First-principles data

We ran MGGAC on the (100) surface of Hf4Fe [I4/m] (11.5 Å film) and found that its WF is 3.8 eV. When a (100)-oriented surface of AuPd6Nb [P4/mmm, #123] (terminated by NbPd2Au over 4 Pd) is calculated with DFT-r2SCAN, the WF is 4.7 eV. When a (110)-oriented surface of InZnLa2 [P4/mmm, #123] (d_slab = 8.0 Å) is calculated with HSE12, the WF is 3.2 eV. When a (001)-oriented surface of Ti2LaCaO6 [Pmn21, #31] (terminated by 2 O over O) is calculated with DFT-r2SCAN, the WF is 2.7 eV. When a (110)-oriented surface of MoV2Ti [Fm-3m, #225] (d_slab = 8.6 Å) is calculated with DFT-HSE06, the WF is 4.6 eV. We ran DFT-r2SCAN on a (11-20)-oriented surface of PdScSi [P-6m2, #187] (d_slab = 4.2 Å) and found that its WF is 4.1 eV. We ran DFT-r2SCAN on the (010) surface of Ca2Rh5B4 [Fmmm] (ending in 2 B over 4 Rh) and found that its WF is 5.4 eV. When the (10-10) surface of Ru3Co2 [P-3m1] (6.8 Å film) is calculated with DFT-PBEsol, the WF is 4.9 eV. We ran DFT-r2SCAN on a (010)-oriented surface of V6Si5 [Ibam, #72] (terminated by Si over VSi) and found that its WF is 4.8 eV. We ran DFT-r2SCAN on a (110)-oriented surface of Ga4CuMg2 [P4/mmm, #123] and found that its WF is 3.9 eV. When a (10-10)-oriented surface of ZnZr5Sb3 [P63/mcm, #193] (terminated by Sb over Zr) is calculated with DFT-r2SCAN, the WF is 4.1 eV. When a (110)-oriented slab of AuLa2Ge (about 10 Å thick, orientation given in the ordered crystal's axes, with cerium in place of the outermost lanthanum) is calculated with DFT-r2SCAN (remark: doubtful), the WF is 2.9 eV. When a (010)-oriented surface of Al2BaSi2 [Cmcm, #63] (terminated by Ba over 2 Al) is calculated with DFT-r2SCAN, the WF is 3.2 eV. When a (010)-oriented surface of IrMnB [Cmcm, #63] is calculated with DFT-r2SCAN, the WF is 4.2 eV. We ran DFT-r2SCAN on a (111)-oriented surface of AlMnSi [P4/nmm, #129] and found that its WF is 4.5 eV. When the (10-10) surface of CrRhAs [P-62m] (ending in Rh over As, Cr, Cr, As, Rh and CrRhAs) is calculated with DFT-r2SCAN, the WF is 4.5 eV. We ran DFT-r2SCAN on the (110) surface of IrRhZnSn [F-43m] (8.8 Å film) and found that its WF is 4.9 eV. When the (311) surface of Sc6Ga2O [Fm-3m] is calculated with r2SCAN+rVV10, the WF is 3.5 eV. When a (221)-oriented surface of RuFeMn2 [P4/mmm, #123] is calculated with DFT-r2SCAN, the WF is 4.3 eV. We ran DFT-r2SCAN on a (02-21)-oriented surface of AlGaPd [R-3m, #166] and found that its WF is 4.2 eV. We ran DFT-r2SCAN on a (10-11)-oriented surface of C14 Mg2Y (terminated by half a layer of Mg over 2 Mg) and found that its WF is 3.5 eV. When a (100) film of Fe2Pt2Ni5 (about 12 Å thick (on the ordered crystal's own axes), with Pd for the outermost Ni) is calculated with BEEF-vdW, the WF is 5.2 eV. We ran DFT-r2SCAN on a (100)-oriented surface of CdPtSr [Pnma, #62] and found that its WF is 2.5 eV. When the (10-10) surface of Sc10Ge3Sb3 [P-62m] is calculated with r2SCAN+rVV10, the WF is 4.3 eV.